Computed values

When InMgScZn (space group F-43m) is calculated with PET-OMat-S (machine-learned potential), the unit-cell volume is 328.1 Å³ and the number of atoms in the cell is 16.

When Pt7Si3 (space group Im-3m) is calculated with r²SCAN, the unit cell volume is 607.6 Å³, the number of atoms in the cell is 40 and the volume per atom is 15.19 Å³.

When CaF6Si (space group R-3) is calculated with HSE, the volume of the unit cell (hexagonal axes, 24 atoms) is 363.1 Å³.

When Ge5N8Sn (space group Pm) is calculated with PET-OMat-S+D3(BJ) (machine-learned potential), the conventional cell volume is 183.6 Å³ and the number of formula units Z is 1.